Computed values

ThAsBr [Pmmn] by r2SCAN+rVV10 => calculated ΔE (lowest direct gap − fundamental gap, free-standing 1L) 0.27 eV, single-layer E_vac − E_VBM (E_vac − EF for a metal) 5.24 eV, vacuum-level shift from one side of a freestanding layer to the other 0.00 eV, calculated band gap increase from bulk to freestanding monolayer 0.05 eV, total magnetic moment per area of an isolated single layer 0 μB per nm²
NbO₂Br (niobium dioxide bromide) [Ama2] by r2SCAN+rVV10 => calculated ΔE (lowest direct gap − fundamental gap, free-standing 1L) 0.20 eV, single-layer E_vac − E_VBM (E_vac − EF for a metal) 7.45 eV, vacuum-level shift from one side of a freestanding layer to the other 0.00 eV, calculated band gap increase from bulk to freestanding monolayer 0.05 eV, total magnetic moment per area of an isolated single layer 0 μB per nm²
TaNSe [R-3m] by r2SCAN+rVV10 => calculated ΔE (lowest direct gap − fundamental gap, free-standing 1L) 0.13 eV, single-layer E_vac − E_VBM (E_vac − EF for a metal) 5.48 eV, vacuum-level shift from one side of a freestanding layer to the other 0.00 eV, calculated band gap increase from bulk to freestanding monolayer 0.09 eV, total magnetic moment per area of an isolated single layer 0 μB per nm²
AcHCl₂ [P6₃/mmc] by rev-vdW-DF2 => calculated ΔE (lowest direct gap − fundamental gap, free-standing 1L) 0.35 eV, single-layer E_vac − E_VBM (E_vac − EF for a metal) 7.49 eV, vacuum-level shift from one side of a freestanding layer to the other 0.00 eV, calculated band gap increase from bulk to freestanding monolayer 0.15 eV, total magnetic moment per area of an isolated single layer 0 μB per nm²